Calculated properties

Within DFT-r2SCAN, HfRhPd₂ in P4/mmm is found to have a nearest neighbours (Hf–Rh) of 2.77 Å and a nearest neighbours (Pd–Pd) of 2.77 Å.
Within DFT-r2SCAN, La₅AgZn₂ in Ibam is found to have a nearest neighbours (Zn–Zn) of 2.52 Å, a nearest neighbours (La–Zn) of 3.06 Å and a nearest neighbours (La–Ag) of 3.21 Å.
Within r2SCAN+rVV10, Ba₃GaAs₃ in Cmce is found to have a nearest neighbours (Ga–As) of 2.53 Å, a nearest neighbours (Ba–Ga) of 3.26 Å and a nearest neighbours (Ba–As) of 3.29 Å.
Within DFT-r2SCAN, La3NiCu2 in Pnma is found to have a nearest neighbours (Ni–Cu) of 2.52 Å and a nearest neighbours (La–Ni) of 2.76 Å.
Y3Mg3PtCuZn in P-6 was studied in DFT-r2SCAN, where its nearest neighbours (Mg–Cu) equals 2.69 Å, its nearest neighbours (Mg–Zn) equals 2.92 Å and its nearest neighbours (Y–Pt) equals 2.94 Å.
Within DFT-r2SCAN, HgMnIO₆ in C2 is found to have a nearest neighbours (I–O) of 1.86 Å, a nearest neighbours (Mn–O) of 1.92 Å and a nearest neighbours (Hg–O) of 2.34 Å.
Sr4GeTeI2 in P2/m was studied in r2SCAN+rVV10, where its nearest neighbours (Sr–Ge) equals 3.02 Å, its nearest neighbours (Sr–Te) equals 3.28 Å and its nearest neighbours (Sr–I) equals 3.46 Å.
Within DFT-r2SCAN, Y₂RhPt in Amm2 is found to have a nearest neighbours (Rh–Pt) of 2.81 Å and a nearest neighbours (Y–Rh) of 2.86 Å.
NaLiS in Pnma was studied in DFT-r2SCAN, where its nearest neighbours (Li–S) equals 2.47 Å and its nearest neighbours (Na–S) equals 2.80 Å.
CoPd₃ in R3̄m was studied in DFT-r2SCAN, where its nearest neighbours (Co–Pd) equals 2.59 Å and its nearest neighbours (Pd–Pd) equals 2.72 Å.
Mg₂NbMoO₆ in R3 was studied in r2SCAN+U, where its nearest neighbours (Nb–O) equals 1.95 Å, its nearest neighbours (Mg–O) equals 2.00 Å and its nearest neighbours (Mo–O) equals 2.10 Å.
Pd₅Sn₇ in C2 was studied in DFT-r2SCAN, where its nearest neighbours (Pd–Sn) equals 2.72 Å.
MgAu₂F₁₂ in P4̄m2 was studied in r2SCAN+rVV10, where its nearest neighbours (Au–F) equals 1.89 Å and its nearest neighbours (Mg–F) equals 2.30 Å.
Within r2SCAN+U+rVV10, MnZrBr6 in P-31c is found to have a nearest neighbours (Zr–Br) of 2.64 Å and a nearest neighbours (Mn–Br) of 2.69 Å.
Within DFT-r2SCAN, PaC2 in I4/mmm is found to have a nearest neighbours (C–C) of 1.36 Å and a nearest neighbours (Pa–C) of 2.37 Å.
CuInTiS₄ in Imma was studied in DFT-r2SCAN, where its nearest neighbours (Cu–S) equals 2.29 Å, its nearest neighbours (Ti–S) equals 2.46 Å and its nearest neighbours (In–S) equals 2.56 Å.